| formula | theory | result | measured |
|---|---|---|---|
| beta-cristobalite-like carbon dioxide | r2SCAN | ρ$_{calc}$ 3.199 g/cm3; mean nearest-neighbour distance 1.394 Å; cell parameter a 3.920 Å; unit-cell edge length c 5.946 Å; avg. NN distance at the C site (4 neighbors) 1.394 Å | CO2 (solid, Pa-3): density = 1522 kg/m³ (213 K) |
| Heusler ScPt$_{2}$Al | r2SCAN | bulk modulus K 169 GPa | - |